When Rh5Cu3 (Cmmm) is calculated with HSE12s, the V/N is 13.0 Å³ per atom.